Simulation summary

According to r²SCAN+U, CrO6SnZr in #102 has a mean combined spin moment of each Cr atom and the polarization it induces of 2 μB.
At the r2SCAN meta-GGA level, CoNbPtV in #47 shows a mean combined spin moment of each V atom and the polarization it induces of 1.02 μB and a mean combined spin moment of each Co atom and the polarization it induces of 0.98 μB.